First-principles data

At the DFT-r2SCAN level, Pd6Al [R-3m] shows a real permittivity ε′ at 633 nm of -9.6 and an imaginary part of the dielectric constant at a wavelength of 633 nm of 18.

According to DFT-PBEsol, AgCdAlTe3 [Cm] has a lowest Γ-point phonon frequency excluding acoustic modes (imaginary reported as negative) of 29.07 cm-1.

According to DFT-PBEsol, In7AsSb6 [R3m] has a density of states within about 0.4 eV of the Fermi energy of 0.069 states/eV per atom.

At the DFT-r2SCAN level, CaRu2GaC [Cmcm] shows a CIELAB lightness of 77, a color coordinate a* of 3, a CIE b* of 3 and a C* (CIELAB color) of 4.

According to DFT-r2SCAN, the (112) facet of Rh2ZrGa [I4/mmm] has an E_vac − E_F of 4.2 eV.

At the r2SCAN+rVV10 level, Im-3m Cr(110) on Im-3m V(110), fit 2 shows an ideal work of separation of 5.97 J m-2, a smallest cross-interface atomic separation of 2.57 Å and a ΔΦ (Cr relative to V) of -0.251 eV.

At the r2SCAN+rVV10 level, C11H10O4 [P-1] shows a VB1–VB2 splitting of 0.02 eV.

According to DFT-PBEsol, LaCdO2Br [I4mm] (remark: doubtful) has a mean high-frequency relative permittivity of 4.597 and a directionally averaged long-wavelength refractive index of 2.144.

At the DFT-r2SCAN level, the (10-14) surface of Sr2O(CN2) [R-3m] shows a VBM depth below vacuum of 4.1 eV.

According to r2SCAN shifted to the HSE06 gap, Li2PaRuO6 [R-3] has a refractive index in the long-wavelength limit of 2.39, an optical dielectric constant of 5.69, an index of refraction at 589 nm of 2.58, a long-wavelength birefringence of 0.093, a refractive-index anisotropy at 589 nm of 0.102 and a direct optical absorption onset E_onset at 1 μm⁻¹ of 2.70 eV.

According to DFT-r2SCAN, Ca2Ni3GaGe4 [P-4m2] has a real permittivity ε′ at 633 nm of -1.2 and an imaginary part of the dielectric constant at a wavelength of 633 nm of 13.

According to r2SCAN+rVV10, cubic Co2MnSi(110) grown on tetragonal SnO(001) (remark: this method failed a lab check: work of separation) has an ideal work of separation of 1.71 J m-2.

At the DFT-r2SCAN level, K2Ag2TiS4 [C222] (remark: without LO-TO splitting) shows a highest phonon wavenumber at q = 0 (without LO–TO splitting) of 408 cm-1.

According to r2SCAN+rVV10 with HSE06 band edges, a substitutional nitrogen impurity at the selenium site in NaSmSe2 [R-3m] (under the most favorable growth conditions for the defect) has an energy of defect formation with the Fermi level at the gap centre of 1.32 eV.

According to r2SCAN+rVV10 with HSE06 band edges, monoclinic Bi2In4S9(001) grown on cubic GaSb(110) has a ΔE_v (Bi2In4S9 relative to GaSb) of -1.96 eV.

According to DFT-HSE06, Li4Sc3NpSe8 [R-3m] has a calculated band gap E_g of 1.4 eV.